GGA-PBEsol predicts that monoclinic InTlNa$_{2}$Br$_{4}$ in P2/m (46% unlike-species pairs, P2/m ordering) has a calculated band gap E$_{g}$ of 2.35 eV.
MS2 gives B1 potassium fluoride a c$_{33}$ of 72.1 GPa, a c$_{44}$ of 13.3 GPa and a c$_{66}$ of 13.3 GPa. In the lab, it shows a C44 of 12.81 GPa (B1, single crystal, 298 K, adiabatic).
derived from AMSET without the carriers' screening of phonons (r2SCAN's bands fitted to HSE06's, with spin-orbit coupling), and from the phonons' Boltzmann equation (r2SCAN+rVV10) predicts that YZr2Ni3InBi2 in Imm2 (temperature: 300) has a maximum n-type thermoelectric figure of merit at 900 K (κ$_{L}$ scaled from 300 K) of 1.44.
r2SCAN+U+rVV10 predicts that Tl2FeCl2F2 in C2/m has a calculated band gap E$_{g}$ of 2.99 eV.
r2SCAN+rVV10 gives orthorhombic InSrAs in Pnma (temp. 300 K) a phonon frequency below which 50% of the heat is carried for a grain size of 100 nm of 47 cm^-1 and a phonon frequency below which 90% of the heat is carried for a grain size of 100 nm of 103 cm^-1.
r²SCAN gives C40 molybdenum disilicide a bulk modulus B$_{0}$ of 222 GPa. Measurements on MoSi2 (tetragonal, I4/mmm) find a bulk modulus of 188.7 GPa (298 K, sample density 5.966 g/cm3, about 95% dense).
r²SCAN gives tetragonal ZnAu$_{4}$Ba$_{5}$ in P4/mmm (remark: metallic, and in good metals electrons carry most of the heat) a Pugh ratio (K/G) of 2.24, a longitudinal sound velocity of 2.58 km/s, a shear sound velocity of 1.36 km/s, a mean acoustic wave velocity of 1.52 km/s, a θ$_{D}$ of 143 K and a minimum lattice contribution to the thermal conductivity of 0.29 W m⁻¹ K⁻¹.
HSE gives orthorhombic In$_{2}$Ni$_{5}$ in Cccm (biaxial ε$_{∥}$ = +1.5%, (001) plane) a mean atomic volume of 13.5 Å3/atom.